Computed values

| formula | symmetry | method | result |
|---|---|---|---|
| CuPtCaSr | #216 | r²SCAN | volume of the conventional unit cell 372.5 Å³; number of formula units Z 4; volume per atom 23.28 Å³ |
| C₅As₄ | #161 | r2SCAN+D3(BJ) | unit-cell volume (hexagonal axes) 1217 Å³; number of atoms in the cell 54; volume per atom 22.54 Å³ |
| NbTiSi2 | Cmmm | PET-OMAD-S (machine-learned potential) | conventional cell volume 119.8 Å³; number of formula units Z 2; volume per atom 14.97 Å³ |
| WPdGe | P-62m | MACE-MPA-0 (machine-learned potential) | cell volume V 134.8 Å³; number of formula units Z 3 |
| Hf₂SrBaO₆ | #225 | RPBE | volume of the conventional unit cell 592.7 Å³; number of formula units Z 4 |
| Pt₄Zr₄SiGe₃ | #6 | PBEsol | unit-cell volume 199.4 Å³; number of atoms in the cell 12 |
| Mo₂V | #164 | PBEsol | volume of the conventional unit cell (Z = 1) 43.64 Å³; volume per atom 14.55 Å³ |
| RbLuSe2 | P63mc | r2SCAN+rVV10 | cell volume (Z = 2) 233.9 Å³; volume per atom 29.24 Å³ |
| Fe₁₂HgO₁₃Cl₁₂ | #11 | r2SCAN+U+rVV10 | unit cell volume 1425 Å³; number of atoms in the cell 76 |
| Sc2Zr3N4 | P-3m1 | LDA | volume of the conventional unit cell 112.2 Å³; number of formula units Z 1; volume per atom 12.47 Å³ |
| La2CoCrO6 | P21/c | r²SCAN | unit cell volume 228.4 Å³; number of formula units Z 2 |
| WHfC₂ | #123 | PBE | volume of the conventional unit cell 45.40 Å³; number of formula units Z 1; volume per atom 11.35 Å³ |
| rutile NbO2 | P42/mnm | MACE-MPA-0 (machine-learned potential) | unit cell volume 73.36 Å³; number of atoms in the cell 6 |
| lithium antimony hexafluoride | #225 | PBEsol | unit-cell volume 488.4 Å³; number of atoms in the cell 32 |
| NiRhRu | #156 | PBE | unit cell volume (3 atoms) 39.23 Å³ |
| Ag₅Cu₃ | #99 | r²SCAN | unit-cell volume 120.9 Å³; number of formula units Z 1 |
| Hf2CoPt | P21/m | MACE-MPA-0 (machine-learned potential) | conventional cell volume (Z = 2) 139.4 Å³; volume per atom 17.43 Å³ |
| SbIn₂Bi₃ | #187 | PBE | unit cell volume (Z = 1) 194.4 Å³ |
| delafossite copper tantalum nitride | #166 | HSE06 | volume of the unit cell (hexagonal axes, Z = 3) 148.8 Å³ |
| RuLa₂Ca | #123 | LAK | unit cell volume (Z = 1) 137.4 Å³ |
| Ba2As5P | Cm | HSE06 | cell volume (16 atoms) 440.7 Å³ |
| ZnDyCsTe₃ | #63 | rVV10 | cell volume 874.1 Å³; number of formula units Z 4 |
| Al₂TeSeS₃ | #8 | HSE06+D3(BJ) | unit cell volume 315.4 Å³; number of atoms in the cell 14; volume per atom 22.53 Å³ |
| Ga₉Ca₂Sr | #166 | HSE06 | volume of the unit cell (hexagonal axes) 757.0 Å³; number of formula units Z 3 |
| NiTlNaO₂ | #14 | PBE+U | cell volume V 300.0 Å³; number of formula units Z 4 |
| InTa₃C | #221 | rev-vdW-DF2 | unit cell volume (5 atoms) 81.24 Å³; volume per atom 16.25 Å³ |
| CrKP₂Se₇ | #5 | r²SCAN | volume of the conventional unit cell 623.3 Å³; number of formula units Z 2; volume per atom 28.33 Å³ |
| NiRuGe₂ | #4 | PBE | volume of the conventional unit cell 110.5 Å³; number of atoms in the cell 8 |
| Ga4PAs2Sb | I-4 | TM | unit-cell volume 371.5 Å³; number of atoms in the cell 16 |
| TiNbPb₂O₆ | #123 | PBE | cell volume V (Z = 1) 130.9 Å³ |
| yttrium(III) phosphide | #225 | PBE | volume of the unit cell 182.4 Å³; number of formula units Z 4 |
| RbInH3 | Pm-3m | PBEsol | conventional cell volume 76.50 Å³; number of atoms in the cell 5; volume per atom 15.30 Å³ |